Simulation summary

AgCu2AsTe4 (No. 121); Boltzmann equation in r2SCAN (remark: without scattering by electrons); ratio of the lattice thermal conductivity in r2SCAN at 300 K in the best direction to that in the worst: 1.37; lattice thermal conductivity in r2SCAN at 300 K in the worst direction: 2.14 W/(m K); mean lattice thermal conductivity at 300 K by the Boltzmann equation in r2SCAN: 2.67 W/(m K)
ordered Ti2In0.5Al0.5N (No. 164); Boltzmann equation in r2SCAN (remark: without scattering by electrons; metallic, and in good metals electrons carry most of the heat; the lattice part leaves out scattering by electrons, so may be too high); ratio of the lattice thermal conductivity in r2SCAN at 300 K in the best direction to that in the worst: 4.75; lattice thermal conductivity in r2SCAN at 300 K in the worst direction: 5.78 W/(m K); mean lattice thermal conductivity at 300 K by the Boltzmann equation in r2SCAN: 20.22 W/(m K)